Computed values

At the r2SCAN+rVV10 with HSE06 band edges level, hydrogen at an interstitial site in NbS₃ (P2₁/c, no. 14) shows a (−1/0) acceptor level above the valence band of 0.78 eV and a (−1/0) acceptor level below the conduction band of 0.32 eV.
According to DFT-r2SCAN, a MgSi₁₆O₃₂(1 1 0) slab (P2/m, no. 10) (outermost layer Si (out of Si₂O₃), subsurface SiO₃ (out of Si₂O₃) and O) has a surface energy γ of 1.39 J/m².
At the DFT-r2SCAN level, InAg₃Ba₂ (Cm, no. 8) shows a DOS(EF) of 0.48 per eV per atom.
At the r2SCAN shifted to the HSE06 gap level, BeB₂C₂ (Pmmn, no. 59) shows a calculated E_onset − Eg of 0.91 eV, an optical absorption edge at 10 μm⁻¹ (direct transitions only) of 2.30 eV, a direct contribution to the absorption coefficient at 589 nm of 4.8 per μm and an ideal solar cell efficiency for a 0.5 μm thick absorber with direct absorption only of 10.7 %.
According to r2SCAN+D3(BJ), Sn2PtS4Se2 (C2/m) (+0.5% biaxial strain in the (100) plane) has a distance from sulfur to the furthest atom in its first coordination sphere of 2.595 Å and a strain perpendicular to the (100) plane of -0.706 %.
According to r2SCAN+rVV10, an In₄SbAs₃(1 1 1) slab (P4̄3m, no. 215) (outermost layer 3 In, subsurface In and, on the other side, outermost layer SbAs₃, subsurface In) has an averaged surface energy E_surf of 0.91 J/m² and an average isotropic surface stress (positive = tensile) of 0.4 N/m.
At the DFT-HSE06 level, MoV₂O₈ (Cmm2, no. 35) ([100] axis strained uniaxially by -1%) shows a calculated band-gap energy of 2.28 eV.
At the DFT-r2SCAN level, AuRh₂La₂ (Cmmm, no. 65) shows a C44 of 6.3 GPa, a C55 of 24.9 GPa and a C66 of 9.8 GPa.
According to DFT-PBEsol, Cu₅NiRh₄ (P3m1, no. 156) (remark: doubtful) has a magnetization M of 0.10 μB per atom.
At the DFT-r2SCAN level, a slab model of the (010) surface of BiScS₂ (approximately 7 Å in thickness, {11-20}-oriented in the parent hexagonal frame, yttrium in place of the outermost scandium) shows an E_vac − E_CBM of 3.30 eV.
At the DFT-r2SCAN level, Ba6IrAu2 (Pnnm) shows a number of electrons in occupied 5p states per Ba atom of 6.0, a Ba 5p-band center vs. EF (occupied states) of -14.30 eV, a number of electrons in occupied 5d states per Ir atom of 8.9, an Ir 5d-band center vs. EF (occupied states) of -1.97 eV, a number of electrons in occupied 5d states per Au atom of 9.9 and an Au 5d-band center vs. EF (occupied states) of -4.79 eV.
At the r2SCAN+rVV10 level, La2PdAs (Cmcm) shows an unscreened intraband plasma energy of 3.01 eV, a minimum Drude plasma frequency over polarization directions of 1.18 eV, a lowest plasmon excitation energy of 10.88 eV, an αs (opaque sample) of 56 %, a T_vis of a 10 nm film of 38 % and a hyperbolic bandwidth of 0.00 eV.
According to DFT-r2SCAN, In₂Ti₆N (I4/mmm, no. 139) has a magnetization of 0.22 T and a P(EF) of -53 %.
According to DFT-r2SCAN, ZrCu₂TeSe₂ (C2/m, no. 12) has a ΔEf of -0.80 eV/atom.
According to r2SCAN+SOC, electrons in HgCdSe2 (Pmn21) (remark: The undoped crystal's own electrons and holes change the coefficient by 10 μV/K or more up to 10¹⁸ per cm³ at 600 K and up to 10¹⁹ at 900 K, and the second set's often at heavier doping and lower temperature too. Those values hang on the gap, and on giving electrons and holes the same relaxation time. r2SCAN usually makes a gap too narrow. HSE06 gives these bands a gap of 0.56 eV) has a peak thermoelectric power factor per relaxation time at room temperature of 0.55 ×10¹⁰ W/(m K² s), a peak thermoelectric power factor per relaxation time at 600 K of 1.9 ×10¹⁰ W/(m K² s) and a peak thermoelectric power factor per relaxation time at 900 K of 3.9 ×10¹⁰ W/(m K² s).
At the r2SCAN with HSE06 band edges level, phosphorus-site sulfur in 2-MnP₄ (P1̄, no. 2) (Wyckoff position 2i (0.24, 0.83, 0.12)) shows an emission FWHM at room temperature for hole capture in charge state 0 of 0.35 eV.